Simulation summary

MgCdS₂ (R-3m) was studied in r2SCAN shifted to the HSE06 gap, where its calculated onset above band gap equals 1.32 eV, its onset of direct absorption at 10 per μm equals 4.37 eV, its direct absorption at 589 nm equals 0.00 per μm and its efficiency of an ideal solar cell 0.5 μm thick by direct absorption equals 0.8 %.

Within r²SCAN, a (111)-oriented YCu₇O₁₂ surface (Im-3) (remark: may be polar) is found to have a surface energy of 1.4 J/m².

As measured, unstrained V2O3 (R-3c) has an ordered moment of 1.2 μB (for V). Within r²SCAN, corundum V₂O₃ (R-3c) (-1% (11-20) biaxial strain) is found to have a density of states within about 0.2 eV of the Fermi level of 0.500 states/eV per atom, a spin polarisation near the Fermi level of 100 % and a largest spin moment on one atom of 1.646 μB.

CeRu₂Si₂ (I4/mmm) was studied in SCAN, where its formation energy equals -1.0 eV per atom.

Sr3BAsO3 (P63/mmc) was studied in r²SCAN, where its formation energy equals -2.6 eV per atom.

amorphous Hf71Ti29 oxide was studied in r2SCAN+rVV10 (remark: a learned potential made the glass), where its density equals 7.995 g/cm³, its Young's modulus equals 139.374 GPa, its mean coordination of the cations equals 6.232, its mean bond length equals 2.062 Å and its formation energy equals -3.609 eV/atom.

Within r²SCAN, MoRhPt₆ (C2/m) is found to have a states at Fermi level with spin-orbit coupling of 0.90 per eV per atom.

Na₄In₃AsS₈ (R-3m) was studied in r²SCAN, where its volume equals 21 Å³ per atom.